{"formula": "β-HfMo2O8", "sg": "C2/c", "case": "Al on Hf's site", "xc": "r²SCAN with HSE06 band edges", "(3+/2+) charge transition level below the CBM [eV]": 4.15, "(2+/+) charge transition level above the VBM [eV]": 1.16, "(2+/+) charge transition level below the CBM [eV]": 3.22, "(+/-) charge transition level above the VBM [eV]": 1.42, "(+/-) charge transition level below the CBM [eV]": 2.96}